At the HSE06+D3(BJ) level, SeO2 [P42/mbc] (-3% biaxial strain in the (001) plane) shows a calculated E$_{g}$ (direct) of 5.352 eV, an elastic strain energy of 5.758 meV per atom and an average in-plane stress (tensile positive) of -2.382 GPa.

At the r2SCAN level, Sr$_{2}$Ag$_{4}$In$_{3}$Al [P$\bar{4}$m2] shows an atomic volume of 24.5 A^3/atom.

At the r²SCAN+rVV10 level, Pmmn Cu$_{3}$Al (100) deposited on Fm$\bar{3}$m VH$_{2}$ (111) shows an interface separation energy of 2.22 J/m², a shortest interatomic distance across the interface of 1.83 Å and an interfacial contact potential of 0.37 eV.

According to r2SCAN, SnV$_{2}$O$_{6}$ [C2/m] has a paramagnetic Curie temperature θ$_{p}$ of 574 K.

At the r²SCAN+U level, CrSnSbO$_{6}$ [P$\bar{3}$1c] shows an E$_{form}$ of -1.94 eV per atom.

At the r2SCAN level, Hf2Ga3Al3 [Pmmm] shows an unscreened plasma frequency of 6.75 eV, a √⟨v_F²⟩ of 8.49 ×10⁵ m/s, a product of resistivity and mean free path of 9.98 ×10⁻¹⁶ Ω m², a minimum plasma frequency of 6.52 eV, a max. plasma freq. of 7.12 eV and a product of bulk resistivity and mean free path (ρ$_{0λ}$) along the optimal axis of 9.24 ×10⁻¹⁶ Ω m².

According to HSE06, N incorporated on the O sublattice ($\mathrm{N_{O}}$) in praseodymium oxide bromide [P4/nmm] (remark: 4f levels left out) has a trap level E$_{t}$ − E$_{v}$ (0/2+) of 1.46 eV, a trap depth E$_{c}$ − E$_{t}$ (0/2+) of 4.07 eV, a trap level E$_{t}$ − E$_{v}$ (1−/0) of 1.65 eV and a trap depth E$_{c}$ − E$_{t}$ (1−/0) of 3.88 eV.

According to r²SCAN+rVV10, Sn (100) on B-ended rhenium diboride-structured ReB$_{2}$ (0001) has a work of interfacial separation per unit area of 1.00 J/m², a work of adhesion (limited to the metal's work of cohesion) of 1.00 J/m², a wetting angle of 47 degrees and a vertical distance across the interface of 2.41 Å.

According to r2SCAN, Mn3GaH [P4mm] has an atomic volume of 11.2 A^3/atom.

At the r2SCAN level, Ta$_{3}$W$_{4}$Mo$_{2}$ [P$\bar{3}$m1] shows an average Bader charge of Ta of 0.56 e, an average Bader charge of W of -0.42 e and an average Bader charge of Mo of 0.01 e.

At the r²SCAN+rVV10 level, the (013) surface of P2O3 [P21] (remark: may be polar) shows a surface formation energy of 1.07 J/m².

According to HSE06, Ca$_{3}$Al$_{3}$N$_{5}$ [P$\bar{1}$] has an atomic volume of 13.2 A^3/atom.

According to r2SCAN, NiCd [Fd$\bar{3}$m] has a modulus of elasticity in shear of 42 GPa and an E of 112 GPa.

At the PBEsol level, barium metaniobate [Pmma] (under biaxial strain of -0.8% in the (010) plane) (remark: doubtful: the result may have an error that comes from the set-up or the analysis) shows a m$_{e}$* of 0.60 m0.

According to r2SCAN, La$_{2}$Pt$_{3}$InGe$_{4}$ [P$\bar{4}$m2] (remark: metallic, and in good metals electrons carry most of the heat) has a speed of sound (longitudinal) of 4.01 km/s, a mean sound velocity v$_{m}$ of 2.15 km/s, a Debye characteristic temperature of 235 K and a minimal lattice thermal conductivity (k$_{min}$) of 0.59 W/(m·K).

At the r2SCAN level, gamma-TiCu (001) [P4/nmm] (Cu termination above Ti) shows an outward displacement of the outermost Cu atoms relative to the slab centre of 0.04 Å.

According to r²SCAN with HSE06 band edges, a Be-on-Ge antisite ($\mathrm{Be_{Ge}}$) in Be$_{2}$SnGeP$_{4}$ [I$\bar{4}$] (remark: further charges may be stable) has a trap level E$_{t}$ − E$_{v}$ (2−/1−) of 0.18 eV and a trap depth E$_{c}$ − E$_{t}$ (2−/1−) of 1.45 eV.

At the r2SCAN level, Ti$_{3}$MnCo$_{4}$ [R$\bar{3}$m] shows an unscreened plasma frequency of 3.03 eV, a √⟨v_F²⟩ of 3.32 ×10⁵ m/s, a product of resistivity and mean free path of 19.8 ×10⁻¹⁶ Ω m², a minimum plasma frequency of 3.02 eV, a max. plasma freq. of 3.05 eV and a product of bulk resistivity and mean free path (ρ$_{0λ}$) along the optimal axis of 19.2 ×10⁻¹⁶ Ω m².

At the r2SCAN level, MgGa$_{2}$TeO$_{6}$ [C2/c] shows an energy above the ground-state hull of 57 meV per atom, an energy of cohesion of 4.62 eV per atom, a crystallographic density D$_{x}$ of 5.37 g/cm3 and an E$_{form}$ (SOC) of -1.945 eV per atom.

At the PBEsol level, Cu$_{2}$InGaW$_{4}$O$_{16}$ [C2] shows a harmonic mean of the directional hole effective masses of 1.754 m0, a shear modulus (VRH average) of 54.75 GPa, a Hill-averaged Young's modulus of 146.2 GPa, a maximum phonon frequency at Γ (simulation cell) of 850.4 cm⁻¹, an energy relative to the composition-weighted average of CuInW$_{2}$O$_{8}$ and CuGaW$_{2}$O$_{8}$ in their C2/c forms of 7.360 meV per atom and a Poisson's ratio ν$_{H}$ in the Hill approximation of 0.335.

According to PBEsol, lutetium oxide fluoride [R$\bar{3}$m] (at the lattice parameters of DyOF) has an elastic stiffness c33 of 136.4 GPa, an elastic stiffness c44 of 74.50 GPa, a Poisson's ratio ν$_{H}$ in the Hill approximation of 0.282, an aggregate compressional wave velocity V$_{P}$ of 4.522 km/s, a S-wave velocity of the polycrystalline material of 2.490 km/s and a Θ$_{D}$ (elastic) of 351.1 K.

At the r²SCAN with HSE06 band edges level, N incorporated on the O sublattice ($\mathrm{N_{O}}$) in SrSnV$_{2}$O$_{8}$ [C2/c] (8f position, fractional coordinates 0.23, 0.23, 0.21, synthesis conditions most favouring the defect) (remark: further charges may be stable) shows a ΔH$_{f}$ (E$_{F}$ = E$_{VBM}$ + E$_{g}$/2) of 4.20 eV.

At the r2SCAN level, Hf2TaC2N [Immm] shows a modulus of elasticity in shear of 206 GPa and an E of 499 GPa.

At the r2SCAN level, YAg$_{2}$Zn$_{2}$ [I4/mmm] shows a ħω_p (intraband, unscreened) of 6.25 eV, a lowest plasmon energy ħω_pl of 10.41 eV, a −Re(ε)/Im(ε) at a wavelength of 633 nm of 2.0, a solar-weighted absorptance of an optically thick sample of 24 %, a fraction of daylight transmitted by a 10-nm-thick film of 47 % and a hyperbolic bandwidth of 0.00 eV.